At the HSE06 + SOC level, electrons in ZnGa2Te3Se (P1) shows a S at carrier concentration 1e+18 cm⁻³ and T = 900 K of -525 μV/K, a S at carrier concentration 1e+19 cm⁻³ and T = 900 K of -335 μV/K, a S at carrier concentration 1e+20 cm⁻³ and T = 900 K of -190 μV/K and a S at carrier concentration 1e+21 cm⁻³ and T = 900 K of -96 μV/K.
At the HSE06 + SOC level, n-type carriers in BaAl(BO<sub>3</sub>)F<sub>2</sub> (P6<sub>3</sub>/m) shows a S at carrier concentration 1e+18 cm⁻³ and T = 900 K of -543 μV/K, a S at carrier concentration 1e+19 cm⁻³ and T = 900 K of -347 μV/K, a S at carrier concentration 1e+20 cm⁻³ and T = 900 K of -173 μV/K and a S at carrier concentration 1e+21 cm⁻³ and T = 900 K of -97 μV/K.
At the HSE06 + SOC level, electrons in Ca3SiO (Imma) shows a S at carrier concentration 1e+18 cm⁻³ and T = 900 K of -159 μV/K, a S at carrier concentration 1e+19 cm⁻³ and T = 900 K of -314 μV/K and a S at carrier concentration 1e+20 cm⁻³ and T = 900 K of -154 μV/K.
At the r²SCAN + SOC level, n-type carriers in Sr<sub>2</sub>ZnBiP (P2<sub>1</sub>/m) (remark: The undoped crystal's own electrons and holes change the coefficient by 10 μV/K or more up to 10¹⁹ per cm³ at 600 K and up to 10¹⁹ at 900 K, and the second set's often at heavier doping and lower temperature too. Those values, of which some even have their sign reversed, hang on the gap, and on giving electrons and holes the same relaxation time. r2SCAN usually makes a gap too narrow) shows a S at carrier concentration 1e+18 cm⁻³ and T = 900 K of 138 μV/K, a S at carrier concentration 1e+19 cm⁻³ and T = 900 K of -125 μV/K, a S at carrier concentration 1e+20 cm⁻³ and T = 900 K of -308 μV/K and a S at carrier concentration 1e+21 cm⁻³ and T = 900 K of -138 μV/K.
At the r²SCAN + SOC level, p-type conduction in pseudowollastonite-type BaGeO<sub>3</sub> (remark: The holes are so heavy that they may hop rather than move in bands, which the calculation assumes) shows a S at carrier concentration 1e+18 cm⁻³ and T = 900 K of 848 μV/K, a S at carrier concentration 1e+19 cm⁻³ and T = 900 K of 650 μV/K, a S at carrier concentration 1e+20 cm⁻³ and T = 900 K of 452 μV/K and a S at carrier concentration 1e+21 cm⁻³ and T = 900 K of 254 μV/K.
At the r²SCAN + SOC level, p-type conduction in Cu<sub>2</sub>MgSnSe<sub>4</sub> (P-42m) (remark: The undoped crystal's own electrons and holes change the coefficient by 10 μV/K or more up to 10²⁰ per cm³ at 300 K, up to 10²¹ at 600 K and up to 10²¹ at 900 K, and the second set's often at heavier doping and lower temperature too. Those values, of which some even have their sign reversed, hang on the overlap, and on giving electrons and holes the same relaxation time. r2SCAN can close a real gap. HSE06 gives these bands a gap of 0.40 eV) shows a S at carrier concentration 1e+18 cm⁻³ and T = 900 K of -10 μV/K, a S at carrier concentration 1e+19 cm⁻³ and T = 900 K of -6 μV/K, a S at carrier concentration 1e+20 cm⁻³ and T = 900 K of 40 μV/K and a S at carrier concentration 1e+21 cm⁻³ and T = 900 K of 144 μV/K.
According to HSE06 + SOC, p-type conduction in InGeSe<sub>3</sub> (P-31m) has a S at carrier concentration 1e+18 cm⁻³ and T = 900 K of 717 μV/K, a S at carrier concentration 1e+19 cm⁻³ and T = 900 K of 520 μV/K, a S at carrier concentration 1e+20 cm⁻³ and T = 900 K of 322 μV/K and a S at carrier concentration 1e+21 cm⁻³ and T = 900 K of 136 μV/K.
According to r²SCAN + SOC, n-type carriers in Ag<sub>2</sub>CdSiTe<sub>2</sub>Se<sub>2</sub> (Fmm2) (remark: The undoped crystal's own electrons and holes change the coefficient by 10 μV/K or more up to 10¹⁸ per cm³ at 600 K and up to 10¹⁸ at 900 K, and the second set's often at heavier doping and lower temperature too. Those values hang on the gap, and on giving electrons and holes the same relaxation time. r2SCAN usually makes a gap too narrow. HSE06 gives these bands a gap of 0.91 eV) has a S at carrier concentration 1e+18 cm⁻³ and T = 900 K of -194 μV/K, a S at carrier concentration 1e+19 cm⁻³ and T = 900 K of -201 μV/K and a S at carrier concentration 1e+20 cm⁻³ and T = 900 K of -114 μV/K.
At the HSE06 + SOC level, p-type conduction in ordered BeGe<sub>0.5</sub>Si<sub>0.5</sub>P<sub>2</sub> (I-4) shows a S at carrier concentration 1e+18 cm⁻³ and T = 900 K of 679 μV/K, a S at carrier concentration 1e+19 cm⁻³ and T = 900 K of 481 μV/K, a S at carrier concentration 1e+20 cm⁻³ and T = 900 K of 287 μV/K and a S at carrier concentration 1e+21 cm⁻³ and T = 900 K of 116 μV/K.
According to r²SCAN + SOC, n-type carriers in BaLa<sub>2</sub>PdO<sub>5</sub> (P4/mbm) (remark: The electrons are so heavy that they may hop rather than move in bands, which the calculation assumes) has a S at carrier concentration 1e+18 cm⁻³ and T = 900 K of -838 μV/K, a S at carrier concentration 1e+19 cm⁻³ and T = 900 K of -640 μV/K, a S at carrier concentration 1e+20 cm⁻³ and T = 900 K of -441 μV/K and a S at carrier concentration 1e+21 cm⁻³ and T = 900 K of -238 μV/K.
According to HSE06 + SOC, n-type carriers in AgCd<sub>2</sub>GaO<sub>4</sub> (I-42m) has a S at carrier concentration 1e+18 cm⁻³ and T = 900 K of -439 μV/K, a S at carrier concentration 1e+19 cm⁻³ and T = 900 K of -253 μV/K and a S at carrier concentration 1e+20 cm⁻³ and T = 900 K of -96 μV/K.
According to r²SCAN + SOC, p-type conduction in spinel MgRh<sub>2</sub>O<sub>4</sub> (remark: The undoped crystal's own electrons and holes change the coefficient by 10 μV/K or more up to 10¹⁸ per cm³ at 900 K, and the second set's often at heavier doping and lower temperature too. Those values hang on the gap, and on giving electrons and holes the same relaxation time. r2SCAN usually makes a gap too narrow. HSE06 gives these bands a gap of 3.12 eV; The holes are so heavy that they may hop rather than move in bands, which the calculation assumes) has a S at carrier concentration 1e+18 cm⁻³ and T = 900 K of 716 μV/K, a S at carrier concentration 1e+19 cm⁻³ and T = 900 K of 708 μV/K, a S at carrier concentration 1e+20 cm⁻³ and T = 900 K of 512 μV/K and a S at carrier concentration 1e+21 cm⁻³ and T = 900 K of 314 μV/K.
According to r²SCAN + SOC, n-type carriers in AgBi<sub>2</sub>Se<sub>3</sub>Cl (P2<sub>1</sub>/m) (remark: The undoped crystal's own electrons and holes change the coefficient by 10 μV/K or more up to 10¹⁸ per cm³ at 600 K and up to 10¹⁹ at 900 K, and the second set's often at heavier doping and lower temperature too. Those values, of which some even have their sign reversed, hang on the gap, and on giving electrons and holes the same relaxation time. r2SCAN usually makes a gap too narrow. HSE06 gives these bands a gap of 0.81 eV) has a S at carrier concentration 1e+18 cm⁻³ and T = 900 K of 29 μV/K, a S at carrier concentration 1e+19 cm⁻³ and T = 900 K of -176 μV/K, a S at carrier concentration 1e+20 cm⁻³ and T = 900 K of -231 μV/K and a S at carrier concentration 1e+21 cm⁻³ and T = 900 K of -83 μV/K.
According to r²SCAN + SOC, electrons in ZrMoO5 (C2/c) has a S at carrier concentration 1e+18 cm⁻³ and T = 900 K of -712 μV/K, a S at carrier concentration 1e+19 cm⁻³ and T = 900 K of -513 μV/K, a S at carrier concentration 1e+20 cm⁻³ and T = 900 K of -318 μV/K and a S at carrier concentration 1e+21 cm⁻³ and T = 900 K of -140 μV/K.
According to r²SCAN + SOC, p-type conduction in PdSnSe<sub>3</sub> (C2/m) (remark: The undoped crystal's own electrons and holes change the coefficient by 10 μV/K or more up to 10¹⁹ per cm³ at 900 K, and the second set's often at heavier doping and lower temperature too. Those values hang on the gap, and on giving electrons and holes the same relaxation time. r2SCAN usually makes a gap too narrow) has a S at carrier concentration 1e+18 cm⁻³ and T = 900 K of 123 μV/K, a S at carrier concentration 1e+19 cm⁻³ and T = 900 K of 430 μV/K, a S at carrier concentration 1e+20 cm⁻³ and T = 900 K of 251 μV/K and a S at carrier concentration 1e+21 cm⁻³ and T = 900 K of 105 μV/K.
According to r²SCAN + SOC, electrons in M-type LuTaO4 (C2/c) has a S at carrier concentration 1e+18 cm⁻³ and T = 900 K of -797 μV/K, a S at carrier concentration 1e+19 cm⁻³ and T = 900 K of -598 μV/K, a S at carrier concentration 1e+20 cm⁻³ and T = 900 K of -400 μV/K and a S at carrier concentration 1e+21 cm⁻³ and T = 900 K of -207 μV/K.
According to HSE06 + SOC, n-type carriers in ordered Mg<sub>0.5</sub>Cd<sub>0.5</sub>Te (R3m) has a S at carrier concentration 1e+18 cm⁻³ and T = 900 K of -392 μV/K, a S at carrier concentration 1e+19 cm⁻³ and T = 900 K of -204 μV/K and a S at carrier concentration 1e+20 cm⁻³ and T = 900 K of -74 μV/K.
According to r²SCAN + SOC, n-type carriers in xenotime-type ScAsO<sub>4</sub> has a S at carrier concentration 1e+18 cm⁻³ and T = 900 K of -616 μV/K, a S at carrier concentration 1e+19 cm⁻³ and T = 900 K of -420 μV/K, a S at carrier concentration 1e+20 cm⁻³ and T = 900 K of -240 μV/K and a S at carrier concentration 1e+21 cm⁻³ and T = 900 K of -112 μV/K.
At the HSE06 + SOC level, n-type carriers in Ba<sub>3</sub>Mg<sub>2</sub>Cu<sub>2</sub>Sb<sub>4</sub> (P-3m1) shows a S at carrier concentration 1e+19 cm⁻³ and T = 900 K of -403 μV/K, a S at carrier concentration 1e+20 cm⁻³ and T = 900 K of -328 μV/K and a S at carrier concentration 1e+21 cm⁻³ and T = 900 K of -145 μV/K.
At the HSE06 + SOC level, n-type carriers in Cu<sub>2</sub>HgSnSe<sub>3</sub>S (Cm) shows a S at carrier concentration 1e+18 cm⁻³ and T = 900 K of -188 μV/K, a S at carrier concentration 1e+19 cm⁻³ and T = 900 K of -159 μV/K and a S at carrier concentration 1e+20 cm⁻³ and T = 900 K of -85 μV/K.
At the r²SCAN + SOC level, n-type carriers in ScAlO<sub>3</sub> perovskite (Pnma) shows a S at carrier concentration 1e+18 cm⁻³ and T = 900 K of -843 μV/K, a S at carrier concentration 1e+19 cm⁻³ and T = 900 K of -645 μV/K, a S at carrier concentration 1e+20 cm⁻³ and T = 900 K of -447 μV/K and a S at carrier concentration 1e+21 cm⁻³ and T = 900 K of -250 μV/K.